Simulation summary

Compound, Symmetry, Functional, Result
monoclinic CaSc2Te4, "P2/m, no. 10", r²SCAN shifted to the HSE06 gap with spin–orbit coupling, refractive index at 589 nm nearly normal to the ab plane 3.31; refractive index at 589 nm for light polarized along b 3.84; refractive index at 589 nm in a direction 8° from the a axis 4.02
hexagonal GdPdTl, "P-62m, no. 189", DFT-r2SCAN, ρλ along the worst axis 26.3 ×10⁻¹⁶ Ω m²; spin polarization P of the electric current 1 %